Simulation summary

## CaAl2As2O7 [R32], (10-11) surface, ending in half a plane of Ca over O
r2SCAN results
energy of occupied surface states above the valence band maximum: 0.50 eV
unoccupied surface-state position below the conduction band edge: 1.04 eV
direction-averaged surface stress (tensile positive): 2.3 N/m

## Pr2O2Se [P-3m1], (01-11) surface, ending in O over Pr
r2SCAN results
remark: 4f levels left out
energy of occupied surface states above the valence band maximum: 0.21 eV
direction-averaged surface stress (tensile positive): 1.1 N/m

## KY(SeO3)2 [Pnma], (101)-oriented surface, O termination above 2 K
r2SCAN results
energy of occupied surface states above the valence band maximum: 0.28 eV
unoccupied surface-state position below the conduction band edge: 0.24 eV
direction-averaged surface stress (tensile positive): 0.1 N/m

## Ni2Sc2O7 [Fd-3m], (110)-oriented surface, a half-occupied layer of O termination above a half-occupied layer of NiSc, a half-occupied layer of O and NiScO3
r2SCAN+U results
energy of occupied surface states above the valence band maximum: 0.24 eV
unoccupied surface-state position below the conduction band edge: 0.20 eV
direction-averaged surface stress (tensile positive): 1.9 N/m

## CsHSi2O5 [Pnma], (001)-oriented surface, a half-occupied layer of H termination above Cs
r2SCAN results
energy of occupied surface states above the valence band maximum: 0.75 eV
direction-averaged surface stress (tensile positive): 0.1 N/m

## ZnInGaSe4 [I-4], (110)-oriented surface, a half-occupied layer of InSe2 termination above Se
r2SCAN+rVV10 results
energy of occupied surface states above the valence band maximum: 0.44 eV
direction-averaged surface stress (tensile positive): 0.6 N/m

## BaFe2(SeO3)4 [P2/c], (10-2)-oriented surface, a half-occupied layer of Fe termination above Se
r2SCAN+U results
energy of occupied surface states above the valence band maximum: 0.21 eV
unoccupied surface-state position below the conduction band edge: 0.20 eV
direction-averaged surface stress (tensile positive): -0.4 N/m

## HfNbO4 [I41md], (100) surface, ending in O over HfNbO2
r2SCAN results
energy of occupied surface states above the valence band maximum: 0.12 eV
direction-averaged surface stress (tensile positive): 1.5 N/m

## Ca2FeO3Cl [P4/nmm], (102)-oriented surface, a half-occupied layer of Cl termination above O, Fe, Ca, O, O, Cl, Ca, Ca, a half-occupied layer of Cl and O
r2SCAN+U results
energy of occupied surface states above the valence band maximum: 0.22 eV
unoccupied surface-state position below the conduction band edge: 0.13 eV
direction-averaged surface stress (tensile positive): 1.0 N/m

## lanthanum aluminum oxide [Imma], (121)-oriented surface, 2 O termination above O
r2SCAN results
energy of occupied surface states above the valence band maximum: 0.26 eV
direction-averaged surface stress (tensile positive): 1.4 N/m

## ZnNi4O5 [C2/m], (010)-oriented surface, ZnNi4O5 termination above ZnNi4O5
r2SCAN+U results
energy of occupied surface states above the valence band maximum: 0.47 eV
unoccupied surface-state position below the conduction band edge: 1.00 eV
direction-averaged surface stress (tensile positive): 2.3 N/m

## wolframite-type gallium orthotantalate, (111)-oriented surface, O termination above O and O
r2SCAN results
energy of occupied surface states above the valence band maximum: 0.43 eV
direction-averaged surface stress (tensile positive): 2.6 N/m

## LiMgAsO4 [Pnma], (010)-oriented surface, a half-occupied layer of Li termination above O
r2SCAN results
energy of occupied surface states above the valence band maximum: 0.67 eV
direction-averaged surface stress (tensile positive): -0.1 N/m

## beta-aluminium titanate [Cmcm], (100)-oriented surface, Al2TiO5 termination above Al2TiO5
r2SCAN results
energy of occupied surface states above the valence band maximum: 0.28 eV
unoccupied surface-state position below the conduction band edge: 0.16 eV
direction-averaged surface stress (tensile positive): 3.2 N/m

## ZnMo2O4 [Fd-3m], (110)-oriented surface, a half-occupied layer of MoO2 termination above ZnMoO2, MoO2 and ZnMoO2
r2SCAN+U results
energy of occupied surface states above the valence band maximum: 0.49 eV
unoccupied surface-state position below the conduction band edge: 1.16 eV
direction-averaged surface stress (tensile positive): -0.3 N/m

## copper(I) gallium oxide [Pna2_1], (010)-oriented surface, O termination above CuGa
r2SCAN results
energy of occupied surface states above the valence band maximum: 0.36 eV
direction-averaged surface stress (tensile positive): -2.2 N/m